DFT results

optB88-vdW gives Ge2SSe (Pmc21) a unit cell volume of 193.3 Å³ and a number of atoms in the cell of 8.